Simulation summary

[r2SCAN] HgCdZn₂Ti₉N₈ (space group R3m, rhombohedral): degree of elongation of the equilibrium particle shape = 1, degree of flatness of the equilibrium particle shape = 3.49, relative area of the most exposed facet family in the Wulff construction = 64 %, surface energy weighted by Wulff facet area fractions = 0.91 J/m², ΔEf (5 nm particle) = -1.393 eV atom⁻¹, sphericity of the Wulff shape = 0.68
[r2SCAN] CaGaGe (space group P6₃/mmc, hexagonal): degree of elongation of the equilibrium particle shape = 1, degree of flatness of the equilibrium particle shape = 1.08, surface energy weighted by Wulff facet area fractions = 0.69 J/m², ΔEf (5 nm particle) = -0.492 eV atom⁻¹, sphericity of the Wulff shape = 0.90, A({0001})/A_total from the Wulff construction = 1.5 %